First-principles data

| Crystal | Space group | Theory | Result |
|---|---|---|---|
| orthorhombic SrCaZnBiAs | No. 36 | BEEF-vdW | unit cell volume (Z = 4) 585.4 Å³ |
| tetragonal ZnS | No. 87 | HSE | unit cell volume (Z = 8) 380.0 Å³ |
| L10 ZnPd | - | GGA-PBEsol | unit cell volume (2 atoms) 27.46 Å³ |
| triclinic SiSO$_4$ | No. 1 | r2SCAN+rVV10 | unit cell volume (54 atoms) 672.8 Å³; volume per atom 12.46 Å³ |
| rhombohedral CdZnO$_2$ | No. 160 | SevenNet-l3i5 (machine-learned potential) | unit cell volume (hexagonal axes) 175.7 Å³; number of formula units Z 3 |
| Ba12Sr4Ca7Mo8O45(BO3) | P1 | HSE | unit cell volume 1162 Å³; number of atoms in the cell 80 |
| orthorhombic WMo$_2$ | No. 69 | r²SCAN | unit cell volume (Z = 4) 189.7 Å³ |
| hexagonal CuAlS$_2$ | No. 194 | MACE-MPA-0 (machine-learned potential) | unit cell volume 149.8 Å³; number of atoms in the cell 8 |
| cubic CoH | No. 225 | PET-OMat-S (machine-learned potential) | unit cell volume (Z = 4) 50.54 Å³; volume per atom 6.318 Å³ |
| cubic SiCl$_4$ | No. 217 | PBEsol+D3(BJ) | unit cell volume 306.3 Å³; number of atoms in the cell 10 |
| monoclinic Sr$_4$GeSI$_2$ | No. 10 | GGA-PBEsol | unit cell volume (Z = 1) 271.3 Å³ |
| orthorhombic Ti$_3$IrO | No. 63 | GGA-PBEsol | unit cell volume 262.6 Å³; number of atoms in the cell 20 |
| orthorhombic Ru$_5$Pt | No. 38 | r²SCAN | unit cell volume 165.4 Å³; number of atoms in the cell 12 |
| Y2S3 | R-3c | r²SCAN | unit cell volume (hexagonal axes, 30 atoms) 762.3 Å³; volume per atom 25.41 Å³ |
| orthorhombic Ni$_3$AgCu$_2$Ge$_2$ | No. 25 | PET-OMat-S (machine-learned potential) | unit cell volume (8 atoms) 103.2 Å³; volume per atom 12.90 Å³ |
| cubic Cs$_2$NiF$_6$ | No. 225 | GGA-PBE | unit cell volume 749.6 Å³; number of formula units Z 4 |